Simulation summary

crystal	symmetry	theory	Drude plasma energy (mean over directions) [eV]	Drude plasma energy (in the basal plane) [eV]	Drude plasma energy (along c) [eV]	resistivity times mean free path, ρλ (mean over directions) [10⁻¹⁶ Ω m²]	resistivity times mean free path, ρλ (in the basal plane) [10⁻¹⁶ Ω m²]	resistivity times mean free path, ρλ (along c) [10⁻¹⁶ Ω m²]
Al-La-Sn compound AlLaSn	I4/mmm	PBEsol	3.499	3.695	3.069	21.01	20.15	22.96